Computed values

[r2SCAN] monoclinic AuAlSSe in Cc, No. 9: cell volume (Z = 4) = 369.8 Å³, volume per atom = 23.11 Å³
[PBE+U] tetragonal Eu₇Co₄InGe₁₂ in P4/m, No. 83: cell volume (24 atoms) = 502.8 Å³, volume per atom = 20.95 Å³
[optB88-vdW] hexagonal CeCo₃B₂ in P6/mmm, No. 191: cell volume = 66.54 Å³, number of atoms in the cell = 6
[PBE+D3(BJ)] 1T-HfS₂: cell volume = 64.53 Å³, number of formula units Z = 1
[vdW-DF-C09] Sr2TiSnO6 in P4/mmm: cell volume (10 atoms) = 127.9 Å³
[PET-MAD-S 1.6+D3(BJ) (machine-learned potential)] Sr3PSb in Pmmn: cell volume (10 atoms) = 336.5 Å³
[HSEsol] zinc-blende AlSb: cell volume (Z = 4) = 230.5 Å³, volume per atom = 28.81 Å³
[PBE] rock-salt KBr in Fm-3m: cell volume (8 atoms) = 301.1 Å³
[r2SCAN] tripod kagome Nd₃Mg₂Sb₃O₁₄: cell volume (hexagonal axes) = 841.5 Å³, number of atoms in the cell = 66
[PBE] NiSi2 in Fm-3m: cell volume (Z = 4) = 161.2 Å³
[PBEsol] tetragonal BaPbHfNbO₆ in P4₂/mmc, No. 131: cell volume (20 atoms) = 273.8 Å³
[LDA] tetragonal AlNiCu₄ in P4/mmm, No. 123 (remark: doubtful: it relaxed to a cell whose proportions differ from the given one's by over 8%): cell volume (Z = 1) = 67.66 Å³